Simulation summary

According to r2SCAN+rVV10, CsYbS2 [P63/mmc] (at 600 K) has a lattice contribution to the thermal conductivity along a within one grain of size 100 nm of 2.2 W/m-K, a κL along b in a single 100 nm grain of 2.2 W/m-K and an intragrain lattice thermal conductivity along c for a grain size of 100 nm of 1.0 W/m-K. At the r²SCAN level, Sr2Au5Ge [I4mm] shows an avg. Bader vol. (Sr) of 20.1 Å^3, an avg. Bader vol. (Au) of 29.3 Å^3 and an avg. Bader vol. (Ge) of 16.6 Å^3. According to HSE06, NiPS [Pmn21, #31] has a calculated spin-resolved band gap (one channel) of 1.38 eV. According to r²SCAN, Y8ZnIn3 [P63mc] has a Vzz(Zn) of 2.60 ×10²¹ V/m², an asymmetry parameter of the electric field gradient at Zn of 0.00, a size of the Zn NMR quadrupolar coupling CQ of 7.66 MHz, a highest-frequency Zn NQR line of 2.30 MHz, a Vzz(In) of -3.31 ×10²¹ V/m² and an asymmetry parameter of the electric field gradient at In of 0.81. According to r²SCAN, Gd2Mo2C3 [C2/m, #12] has a shear modulus G of 98.7 GPa, a Young's modulus of 245 GPa, a Poisson ratio of 0.24, a D_calc of 8.51 g/cm³, a bulk modulus of 155 GPa and a universal elastic anisotropy (AU) of 0.29. According to r²SCAN, MgPdF6 [P-31c, #163] (at 300 K) has a cubic anharmonic force as a percentage of the harmonic force at classical thermal displacements of 16, a 100 × τ_4ph⁻¹/τ_total⁻¹ for heat-carrying modes of 7 and a coherences' conductivity κC as a percentage of total lattice thermal conductivity of 6. At the r2SCAN+rVV10 level, Im-3m V(100) on I4/mmm Sr2TiO4(001) shows a shortest distance across the interface of 1.91 Å and an interface dipole potential step ΔV of 2.48 eV. At the r²SCAN level, Hf2Rh4Pd2B [I4/mmm] shows a calculated Eg of 0.00 eV. According to r2SCAN+rVV10, Zr6SnTe2 [P-62m, #189] (no spin) has a formation energy per atom of -0.62 eV per atom. According to r²SCAN, Sr3EuRhO6 [R-3c, #167] (at 300 K) has a frequency below which phonons contribute 50% of κL of 64 cm⁻¹ and a frequency below which phonons contribute 90% of κL of 163 cm⁻¹. At the r2SCAN + SOC level, Cr2NiIr9 [P4/mmm] shows an orbital contribution to the Cr magnetic moment with spins oriented along the c axis of 0.061 μ_B and a m_orb(Cr) for M ∥ [110] of 0.061 μ_B. At the r²SCAN level, Sc6Ir5Ge [Immm, #71] shows a R at λ = 450 nm of 31 %, a R at λ = 550 nm of 46 %, a R at λ = 633 nm of 61 % and a R at λ = 650 nm of 63 %. According to HSE06+D3, BaTe4O9 [C2/c, #15] has a formation energy per atom of -1.39 eV per atom. According to r²SCAN, La5Zr3N8 [R-3m, #166] has an imaginary part of the dielectric constant due to interband transitions at 0.5 eV of 16, an imaginary part of the dielectric constant due to interband transitions at 0.75 eV of 5.0, an imaginary part of the dielectric constant due to interband transitions at 1 eV of 2.8, an imaginary part of the dielectric constant due to interband transitions at 1.25 eV of 1.7, an imaginary part of the dielectric constant due to interband transitions at 1.5 eV of 1.3 and an imaginary part of the dielectric constant due to interband transitions at 2 eV of 1.5. According to r2SCAN+U and HSE06, TiV2O6 [Cm, #8] has an elastic modulus c44 of 80.3 GPa, an elastic modulus c55 of 95.7 GPa, an elastic modulus c66 of 52.5 GPa, an elastic modulus c15 of -31.7 GPa, an elastic modulus c25 of -36.9 GPa and an elastic modulus c35 of -53.4 GPa. According to r2SCAN+rVV10 and r2SCAN, C12H6N4O2Zn [Pc, #7] has an elastic modulus c11 of 29.4 GPa, an elastic modulus c12 of 24.8 GPa, an elastic modulus c13 of 17.5 GPa, an elastic modulus c22 of 68.7 GPa, an elastic modulus c23 of 26.8 GPa and an elastic modulus c33 of 32.5 GPa.